Crystal	Space group	Theory	Conventional cell volume (20 atoms) [Å³]
cubic sodium chlorate (NaClO3)	P2_13, cubic	MACE-MPA-0 (a learned potential that was trained on PBE), at its own relaxed structure and not DFT's	300.8